First-principles data

The complex formed by a substitutional lithium impurity at the gallium site and a substitutional lithium impurity at the gallium site in wurtzite GaN in #186 was studied in HSE06 hybrid DFT, where its metastable (2-/3-) triple acceptor level above the valence band equals 1.41 eV and its metastable (2-/3-) triple acceptor level below the conduction band equals 1.79 eV. Within PBE0, the complex formed by a substitutional carbon impurity at the nitrogen site and silicon on the nitrogen site in beta-Si<sub>3</sub>N<sub>4</sub> is found to have a metastable (+/0) donor level above the valence band of 1.20 eV. The complex formed by a substitutional nitrogen impurity at the oxygen site and a substitutional tantalum impurity at the zirconium site in monoclinic ZrO<sub>2</sub> in #14 was studied in r2SCAN meta-GGA, where its metastable (5+/4+) transition level above the valence band equals 0.63 eV, its metastable (4+/3+) transition level above the valence band equals 0.19 eV, its metastable (3+/2+) triple donor level above the valence band equals 1.07 eV, its metastable (2+/+) double donor level above the valence band equals 0.76 eV and its metastable (+/0) donor level above the valence band equals 0.64 eV. N on O's site next to Ta on Sn's site in rutile SnO2 in P42/mnm was studied in r2SCAN meta-GGA, where its metastable (5+/4+) transition level above the valence band equals -0.58 eV and its metastable (4+/3+) transition level above the valence band equals -0.53 eV. Within HSE06 hybrid DFT, the complex formed by a substitutional carbon impurity at the aluminum site and a substitutional hafnium impurity at the aluminum site in α-Al<sub>2</sub>O<sub>3</sub> (remark: C_Al–Hf_Al(0) has rearranged away from the named sites) is found to have a metastable (+/0) donor level above the valence band of 4.16 eV, a metastable (+/0) donor level below the conduction band of 3.95 eV, a metastable (0/-) acceptor level above the valence band of 5.90 eV and a metastable (0/-) acceptor level below the conduction band of 2.20 eV. Within HSE06 hybrid DFT, the complex formed by a substitutional carbon impurity at the oxygen site and a substitutional magnesium impurity at the gallium site in monoclinic Ga<sub>2</sub>O<sub>3</sub> (remark: C_O–Mg_Ga(+5) has rearranged away from the named sites; C_O–Mg_Ga(+5) may not be converged; the host may rearrange around C_O–Mg_Ga(+5)) is found to have a metastable (5+/4+) transition level above the valence band of 2.33 eV and a metastable (5+/4+) transition level below the conduction band of 1.86 eV. The oxygen self-interstitial in cubic Y<sub>2</sub>O<sub>3</sub> in #206 was studied in HSE06 hybrid DFT, where its metastable (0/-) acceptor level above the valence band equals 2.45 eV, its metastable (0/-) acceptor level below the conduction band equals 3.21 eV, its metastable (-/2-) double acceptor level above the valence band equals 1.65 eV and its metastable (-/2-) double acceptor level below the conduction band equals 4.01 eV. A magnesium divacancy in B1 MgO was studied in r2SCAN meta-GGA, where its metastable (-/2-) double acceptor level above the valence band equals 0.56 eV. The complex formed by a substitutional tungsten impurity at the hafnium site and an oxygen vacancy in HfZrO<sub>4</sub> in #7 (chemically ordered alloy) was studied in HSE06 hybrid DFT, where its metastable (0/-) acceptor level above the valence band equals 4.62 eV, its metastable (0/-) acceptor level below the conduction band equals 0.96 eV, its metastable (-/2-) double acceptor level above the valence band equals 4.49 eV and its metastable (-/2-) double acceptor level below the conduction band equals 1.09 eV. A hafnium–oxygen divacancy in polar orthorhombic HfO<sub>2</sub> in #29 was studied in HSE06 hybrid DFT (remark: v_Hf–v_O(-6) may not be converged), where its metastable (5-/6-) transition level above the valence band equals 5.71 eV and its metastable (5-/6-) transition level below the conduction band equals 0.37 eV. Within r2SCAN meta-GGA, the complex formed by substitutional silicon and substitutional tin in cubic C in #227 is found to have a metastable (0/-) acceptor level above the valence band of 3.98 eV. Within HSE06 hybrid DFT, hydrogen at an interstitial site in quartz-type GeO<sub>2</sub> is found to have a metastable (+/0) donor level above the valence band of 5.16 eV and a metastable (+/0) donor level below the conduction band of 0.31 eV.